{"formula": "amorphous Zn79Ga21 oxide", "xc": "r2SCAN with HSE06's shift", "remark": "a learned potential made the glass", "real part of the refractive index at 633 nm": 2.003}
{"formula": "amorphous Zn58In24Ge12Sn6 oxide", "xc": "r2SCAN with HSE06's shift", "remark": "a learned potential made the glass", "real part of the refractive index at 633 nm": 2.056}